DFT results

According to HSE06+BSE, CIN (R3m) (at 1 GPa) has a binding energy of the lowest Q = 0 exciton of 1.642 eV, a first bright exciton energy EX of 4.071 eV and a RI at 589 nm (incl. excitons) of 2.065.